Calculated properties

Compound, Symmetry, System, Functional, Remark, Result, measured
AuGa2, Fm-3m, -, PBEsol + SOC, -, unscreened plasma frequency 7.2 eV; root-mean-square Fermi velocity 1.11 ×10⁶ m/s; spin-summed Fermi-level DOS 0.31 per eV per atom; electron–phonon coupling constant λ 0.51; transport electron-phonon coupling constant 0.47; phonon energy at which the cumulative transport electron-phonon coupling reaches half its total 11 meV, "electron–phonon coupling constant 0.442 (fluorite, single crystal, by McMillan's formula, from measured Tc, assuming mu* = 0.1)"
ordered Zn4As2.5P0.5, "F-43m, no. 216", -, DFT-r2SCAN, -, electronic DOS at the Fermi energy 0.35 per eV per atom, -
zinc blende ZnTe, -, "Cu–vacancy pair moving on the Zn sublattice, q=-3", DFT-HSE06, "The guest and the vacancy have formal charges of one sign, so they may repel, and be kept together only by the definition", migration barrier for 3D percolation 1.23 eV; highest solute-jump saddle-point energy E_sp 1.04 eV, -
Ga2S2Te, "Cc, no. 9", -, GW (G0W0@PBEsol), -, theoretical lowest direct band-gap energy E_dir 2.772 eV, -
Ca8Pt3Au2, Cmmm, -, DFT-r2SCAN, -, electronic density of states N(E_F) with SO coupling 0.40 per eV per atom, -
wurtzite GaN, -, -, DFT-r2SCAN, -, electron Fröhlich coupling constant 0.442; electron-polaron binding energy E_b 41 meV; e⁻ polaron eff. mass 0.20 mₑ; Fröhlich coupling constant α for holes 1.16; binding energy of the hole polaron 108 meV; effective mass of the hole polaron 1.9 mₑ, -
Cs3Tb2DyS6, C2/m, V on Dy's site, r2SCAN+rVV10 with HSE06 band edges, 4f levels left out, (2+/+) charge transition level above the VBM 0.32 eV; (2+/+) charge transition level below the CBM 2.68 eV; (+/0) charge transition level above the VBM 0.86 eV; (+/0) charge transition level below the CBM 2.13 eV; (0/-) charge transition level above the VBM 1.97 eV; (0/-) charge transition level below the CBM 1.02 eV, -
Pmc21 AlGaN2(010) [wurtzite (10-10)] on P63/mmc BN(0001), -, -, r2SCAN+rVV10 with HSE06 band edges, -, valence band offset ΔE_v (positive if lower in BN) 0.02 eV; conduction band offset ΔE_c (positive if lower in BN) -1.11 eV, -
"non-crystalline silicon boron barium titanium oxide (B/(Si+B+Ba+Ti) = 0.26, Ba/(Si+B+Ba+Ti) = 0.07, Ti/(Si+B+Ba+Ti) = 0.06)", -, -, DFT-r2SCAN, a learned potential made the glass, static relative permittivity 4.883, -
CuRhSiS4, "Imma, no. 74", -, DFT-r2SCAN, -, copper phonon band centre 135 cm^-1; rhodium phonon band centre 215 cm^-1; silicon phonon band centre 323 cm^-1; sulfur phonon band centre 312 cm^-1, -
YNi4Si, Cmmm, -, DFT-r2SCAN, -, energy of the highest-frequency phonon mode 50 meV, -
K3NbO(PO4)2, "P21/c, no. 14", -, DFT-r2SCAN, -, splitting of the top two valence bands 0.00 eV, -
Ce3IBr7, P3m1, -, r2SCAN+rVV10, -, atomic volume 40 Å³ per atom, -
Ba7Sr8CrO16, "C2/m, no. 12", (111) face, DFT-r2SCAN, -, E_surf 0.5 J/m², -
Mg2B24C, "P-4n2, no. 118", -, DFT-r2SCAN, -, largest linear electro-optic coefficient 0.39 pm/V; maximum n³r 8.54 pm/V; maximum n³r/ε with ε along the applied field 0.84 pm/V, -
SrCa8Sb6, R-3, holes, r2SCAN + SOC, -, thermopower at 600 K for a doping level of 1e+18 cm⁻³ 536 μV/K; thermopower at 600 K for a doping level of 1e+19 cm⁻³ 340 μV/K; thermopower at 600 K for a doping level of 1e+20 cm⁻³ 160 μV/K; thermopower at 600 K for a doping level of 1e+21 cm⁻³ 48 μV/K, -